Calculated properties

Compound, Symmetry, System, Theory, Remark, Result, experiment
SiP2O7, P63/m, Si vacancy, r²SCAN with HSE06 band edges, -, transition level above valence band (-3/-4) 5.59 eV; transition level below conduction band (-3/-4) 2.60 eV, -
TiSnTaS6, Cm, "neutral S interstitial, 27-atom cell", vdW-DF-cx, -, density of states within about 0.4 eV of the Fermi level 0.358 states/eV per atom, -
Sr2NbN3, C2/c, "Li substituting for Sr, site 8f at 0.24 0.2 0.86", r²SCAN with HSE06 band edges, -, unpaired electrons (charge +2) 1; unpaired electrons (charge +1) 0.00; unpaired electrons (charge 0) 1; unpaired electrons (charge -1) 0.00, -
AcOCl(001) [P4/nmm] on a SrZrO3(100) [Pm-3m] substrate, -, -, r²SCAN+rVV10 with HSE06 band edges, -, valence offset (film less substrate) -1.10 eV; conduction offset (film less substrate) -0.253 eV, -
SrPt3O6, Cmmm, -, Boltzmann equation in r²SCAN, -, "share of the lattice thermal conductivity that is tunnelling between modes at 300 K by the Boltzmann equation in r2SCAN 0.34 %; ratio of the best direction's lattice thermal conductivity to the worst's at 300 K by the Boltzmann equation in r2SCAN 1.29; lattice thermal conductivity in its worst direction at 300 K by the Boltzmann equation in r2SCAN 33.95 W/(m K); mean width of the phonons, as a share of their frequency, at 300 K by the Boltzmann equation in r2SCAN 0.49 %; mean lattice thermal conductivity in r2SCAN at 300 K 38.5 W/(m K)", -
ScHfInAl, P4mm, -, DFT-r2SCAN, -, field gradient Vzz (Al) -2.78 ×10²¹ V/m²; field gradient's asymmetry (Al) 0.00; quadrupole coupling size (Al) 9.87 MHz; highest NQR line (Al) 2.96 MHz, -
Ti6AgAu, Pm-3, -, LAK, -, energy of formation -0.07 eV per atom, -
Ru6SiP3, P21/m, -, DFT-r2SCAN, -, plasma frequency 2.56 eV; rms Fermi velocity 2.35 ×10⁵ m/s; resistivity times mean free path 18.8 ×10⁻¹⁶ Ω m²; lowest plasma frequency 2.22 eV; highest plasma frequency 2.89 eV; resistivity times mean free path along best axis 15.2 ×10⁻¹⁶ Ω m², -
Ca2RuCu3Ge4, P-4m2, -, DFT-r2SCAN, -, resistivity times mean free path along worst axis 49.0 ×10⁻¹⁶ Ω m², -
Mn2Ni3Si, P63/mmc, -, DFT-r2SCAN, -, interband ε2 (0.5 eV) 66; interband ε2 (0.75 eV) 49; interband ε2 (1 eV) 39; interband ε2 (1.25 eV) 42; interband ε2 (1.5 eV) 39; interband ε2 (2 eV) 19, -
Sc2HfO5, C2/c, -, PBE0+SOC, -, calculated smallest direct gap 6.716 eV, -
eta2-CuAl, C2/m, dilute limit of Sr doping, DFT-r2SCAN, it replaces Al, heat of solution at saturation 3.41 eV; change of volume 20.5 Å³ per solute atom, -
Be2Mg3Se2Te3, R3m, -1% biaxial strain in the (0001) plane, SCAN+rVV10, -, mean electron mass 0.24 electron masses, -
NaSr3BiO6, R-3c, at 300 K, DFT-r2SCAN, -, cubic forces at classical thermal displacements percent of harmonic 17; four phonon percent of heat carrying phonons scattering 8; tunnelling percent of conductivity 11, -
LiCaRuGa3, R3m, -1.5% biaxial strain in the (0001) plane, PET-OMAD-S (machine-learned potential), -, volume 16.8 Å³ per atom, -
Sc4Mg5Pd2, P2/m, -, DFT-r2SCAN, "metallic, and in good metals electrons carry most of the heat", bulk over shear modulus 2.38; longitudinal sound speed 4.85 km/s; transverse sound speed 2.52 km/s; mean sound speed 2.82 km/s; Debye temperature 299 K; minimum lattice thermal conductivity 0.70 W/(m K), -
Cr6Rh5Pt, Immm, "(001) surface, 5.6 Å film", DFT (LDA), "doubtful: the cells may be in different spin or electronic states, so their differences needn't come from the stated change", net moment 0.55 μB per atom, -
Hf6NO, P-3, +1% biaxial strain in the (0001) plane, DFT-PBEsol, -, "density of states within about 0.4 eV of the Fermi level 0.559 states/eV per atom; energy relative to the unstrained cell 3.079 meV/atom; mean in-plane stress, positive in tension 2.823 GPa", -
LaPdAsO, P4/nmm, -, DFT-r2SCAN, -, elastic constant (C11) 171 GPa; elastic constant (C12) 59.6 GPa; elastic constant (C13) 68.9 GPa; elastic constant (C33) 101 GPa; elastic constant (C44) 37.5 GPa; elastic constant (C66) 49.5 GPa, -
Y5TiP6, C2/m, -, DFT-r2SCAN, -, shear modulus 67.5 GPa; Young's modulus 164 GPa; Poisson ratio 0.22; density 4.37 g/cm³; hydrostatic bulk modulus 95.9 GPa; universal anisotropy index 0.41, -
Mn3FeSi4, R3, -, r²SCAN with spin–orbit coupling, -, magnetic hardness parameter 0.77; bound on the energy product 164 kJ/m³; spin magnetisation 0.91 T, -
Y6Zn2Bi, Immm, -, DFT-r2SCAN, -, states at the Fermi level 0.62 per eV per atom, -
Sr2CdO3(11-20), P-3m1, 10.6 Å film, DFT-HSE06, -, surface electron affinity 1.61 eV, -
PdAuZn, Cm, -, PET-OMat-S (machine-learned potential), -, lowest optical phonon at the zone centre (negative if imaginary) 61.47 cm⁻¹, -
AgCo2Al3, P4/mmm, -, DFT (LDA), -, lowest optical phonon at the zone centre (negative if imaginary) 76.77 cm⁻¹, -
α-SrCN2, Pnma, conduction electrons, r²SCAN with spin–orbit coupling, -, Seebeck coefficient at 300 K (doping 1e+18 per cm³) -443 μV/K; Seebeck coefficient at 300 K (doping 1e+19 per cm³) -249 μV/K; Seebeck coefficient at 300 K (doping 1e+20 per cm³) -90 μV/K; Seebeck coefficient at 300 K (doping 1e+21 per cm³) -21 μV/K, -
GdVO3, Pc, -, r²SCAN+U, -, "electrons per atom (filled shells, O 2p) 5.0; band centre from the valence band top (filled shells, O 2p) -4.75 eV", -
zircon LuVO4, -, at 300 K, DFT-r2SCAN, -, cubic forces at classical thermal displacements percent of harmonic 14; four phonon percent of heat carrying phonons scattering 7; tunnelling percent of conductivity 5, -
Pm-3m LaMg(100) on P21/c HfO2(111), -, -, r²SCAN+rVV10, this method failed a lab check: work of separation, work of separation 1.36 J/m², -
V2Au3, P4/nmm, -, DFT-PBEsol, not the ground state, lattice constant a 3.288 Å; lattice constant c 14.39 Å, -
Ti2WO6, C2/m, -, r²SCAN+U, -, mean on site force constant (Ti) 311 N/m; mean on site force constant (W) 387 N/m; mean on site force constant (O) 203 N/m, -
ZrN, P-62m, -1.2% biaxial strain in the (0001) plane, DFT-r2SCAN, -, lattice constant a 5.409 Å; lattice constant c 3.068 Å; density 6.742 g/cm³; mean distance to the nearest neighbour 2.209 Å; shortest distance from Zr to its first shell of neighbours 2.188 Å; longest distance from Zr to its first shell of neighbours 2.249 Å, unstrained ZrN (Fm-3m): density 7.1 g/cm³ (listed as bulk density)